{"compound": "Sr2Pt3O8", "space_group": "C2/m", "method": "r2SCAN", "unit cell volume [Å³]": 367.6, "number of formula units Z": 2}
{"compound": "CaGa2As2", "space_group": "R-3m", "method": "PBE+D3(BJ)", "volume of the conventional unit cell (hexagonal axes, Z = 3) [Å³]": 345.4}
{"compound": "HgSn11(C2O4)12", "space_group": "C2", "method": "r2SCAN+rVV10", "volume of the conventional unit cell [Å³]": 2214, "number of atoms in the cell": 168}
{"compound": "La3ThO5N", "space_group": "P21/m", "method": "r2SCAN", "unit cell volume (Z = 2) [Å³]": 329.6, "volume per atom [Å³]": 16.48}